r2SCAN gives SrPd2Ge2 (P4/nmm) a mean Bader charge (Sr) of 1.41 e, a mean Bader charge (Pd) of -0.69 e and a mean Bader charge (Ge) of -0.02 e.